DFT results

Sc3Zr2Cu3 [Immm] by r²SCAN -> C44 30.2 GPa, C55 46.6 GPa, C66 45.1 GPa
Al2GdSi2 [No. 164] by r²SCAN -> imaginary part of the interband dielectric function at 0.5 eV 15, imaginary part of the interband dielectric function at 0.75 eV 21, imaginary part of the interband dielectric function at 1 eV 15, imaginary part of the interband dielectric function at 1.25 eV 13, imaginary part of the interband dielectric function at 1.5 eV 14, imaginary part of the interband dielectric function at 2 eV 17
SnHf3Sr4O12 [No. 2], Al dopant on a Sn site (Al(Sn)) by r²SCAN with HSE06 band edges (remark: further charges may be stable) -> unpaired electron count at charge 0 1, unpaired electron count at charge -1 0.00
KTlTeO3 [P-3] by r²SCAN shifted to the HSE06 gap -> direct optical absorption onset E_onset at 1 μm⁻¹ 3.74 eV, theoretical blueshift of the absorption onset from the bandgap 0.30 eV, direct optical absorption onset E_onset at 10 μm⁻¹ 4.58 eV, coefficient of direct absorption for 589 nm light 0.00 per μm, η_max of an ideal 0.5 μm thick solar cell (direct transitions only) 0.4 %
monoclinic Li2ZrO3 [C2/c] by r²SCAN -> C46 -27.9 GPa
CdHgSe2 [Cm] by HISS -> V/N 29 Å3/atom
MgNi5 [Cmmm] by optB88-vdW -> magnetic moment 0.3 μB per atom
VMo11 [Immm] by r²SCAN -> shear modulus μ 123 GPa, Young's modulus 321 GPa, Poisson's ratio σ 0.30, mass per unit volume 9.92 g cm⁻³, bulk modulus 267 GPa, universal elastic anisotropy index 0.29
Ga2Ru3Ge [No. 65] by r²SCAN -> real dielectric function ε1(633 nm) 5.6, absorptive part ε2 of the complex permittivity for 633 nm light 6.8
orthorhombic CaTi2O4 (001)/hexagonal TaS2 (0001) stack by r²SCAN+rVV10 -> work of interfacial separation 2.36 J m⁻², closest atomic contact across the interface 2.71 Å, Φ(film) − Φ(substrate) -3.16 eV
V2Mn2BaO8 [No. 148] by r²SCAN+U and HSE06 -> εs 12
In3PO4 [No. 173], self-trapped electron by r²SCAN (remark: no self-trapped carrier was found) -> self-trapping energy 0.00 eV
Al5CuNiBa [No. 44] by r²SCAN -> Ba 5d PDOS at EF (states/eV/Ba atom) 0.32, Ni 3d PDOS at EF (states/eV/Ni atom) 0.31, Cu 3d PDOS at EF (states/eV/Cu atom) 0.070, Al 3p PDOS at EF (states/eV/Al atom) 0.25
EuGeBr4 [No. 5] by HSE06 -> theoretical band gap Eg 2.5 eV
Ga2Pt3Mn [No. 12] by r²SCAN -> Drude plasma frequency 3.77 eV, rms band velocity at the Fermi level 6.11 ×10⁵ m/s, ρλ 22.7 ×10⁻¹⁶ Ω m², minimum plasma energy ħω_p 2.51 eV, largest intraband plasma frequency 4.90 eV, product of bulk resistivity and mean free path (ρ0λ) along the optimal axis 14.7 ×10⁻¹⁶ Ω m²
HgNaKBr4 [No. 11] by r²SCAN+rVV10 -> unsigned quadrupole coupling constant (QCC) of Na 1.52 MHz, Na NQR frequency ν_NQR (highest line) 0.764 MHz